Computed values

crystal & space group & method & result \\
\hline
WRuIr$_{6}$ & #123 & r2SCAN meta-GGA & ε$_{2}$^inter(0.5 eV) 158; ε$_{2}$^inter(0.75 eV) 105; ε$_{2}$^inter(1 eV) 64; ε$_{2}$^inter(1.25 eV) 43; ε$_{2}$^inter(1.5 eV) 38; ε$_{2}$^inter(2 eV) 39 \\
Ba3Au2Si4 & C2/m & r2SCAN meta-GGA & ε$_{2}$^inter(3 eV) 11; ε$_{2}$^inter(5 eV) 7.6 \\
Nb$_{4}$WGe$_{3}$ & #140 & r2SCAN meta-GGA & ε$_{2}$^inter(0.5 eV) 49; ε$_{2}$^inter(0.75 eV) 43; ε$_{2}$^inter(1 eV) 39; ε$_{2}$^inter(1.25 eV) 31; ε$_{2}$^inter(1.5 eV) 30; ε$_{2}$^inter(2 eV) 26 \\
MgTiPt2 & P4/mmm & r2SCAN meta-GGA & ε$_{2}$^inter(0.5 eV) 55; ε$_{2}$^inter(0.75 eV) 61; ε$_{2}$^inter(1 eV) 47; ε$_{2}$^inter(1.25 eV) 38; ε$_{2}$^inter(1.5 eV) 32; ε$_{2}$^inter(2 eV) 18 \\